{"formula": "thorium oxytelluride (ThOTe)", "sg": "#129", "xc": "BEEF-vdW", "remark": "it relaxed far from the starting structure", "unit cell volume (6 atoms) [Å³]": 147.7}
{"formula": "Y2Co(SO4)2(TeO3)2", "sg": "#2", "xc": "r2SCAN+U", "unit-cell volume [Å³]": 302.8, "number of formula units Z": 1}
{"formula": "Mn2Au4Ag3", "sg": "#12", "xc": "PET-OMat-S (machine-learned potential)", "unit cell volume (18 atoms) [Å³]": 309.4}
{"formula": "TiGeO4", "sg": "#65", "xc": "SCAN+rVV10", "unit cell volume [Å³]": 118.3, "number of atoms in the cell": 12}